PBEsol predicts that CsCl-type CuZr (under uniaxial strain of +1.5% in the [111] direction) has an average volume per atom of 17 Å³/atom. r2SCAN+U gives Rb3AgNi2F9 in C2/m an average volume per atom of 15 Å³/atom. MACE-MPA-0 (machine-learned potential) predicts that Ir3Pd3Ge2Si in Amm2, orthorhombic has an average volume per atom of 15 Å³/atom. r2SCAN+rVV10 gives In3SnBi4 in C2/m, monoclinic an average volume per atom of 30 Å³/atom.